DFT results

FeNbSe2 (space group P21/c) / r²SCAN+rVV10 / M_tot (monolayer) 1.97 μB per formula unit / layer thickness between outermost atomic planes 4.11 Å / bulk layer spacing d 6.67 Å / minimum interatomic separation between neighbouring layers 3.67 Å